First-principles data

2H-WTe2 [P63/mmc], -0.75% uniaxial strain along [11-20]
functional: vdW-DF-C09
average volume per atom: 24.7 Å³/atom

Sr2Ti3O8 [Cmm2]
functional: r2SCANh
computed electronic band gap: 2.94 eV

P6_3/mmc Sr(0001)/P6_3/mmc Ti2AlC(0001)
functional: r2SCAN+rVV10
interface separation energy: 2.01 J/m2
minimum interfacial distance: 3.11 Å
contact potential difference (CPD): -1.91 eV

MoRuSi [P-6m2]
functional: DFT-HSE06
enthalpy of formation: -0.41 eV atom⁻¹